Computed values

crystal  space group  theory  mh* (ab plane) [m0]  hole effective mass along the c axis [m0]
K₂SnBr₆ (potassium hexabromostannate(IV))  P4/mnc  r²SCAN+rVV10  2.8  1.1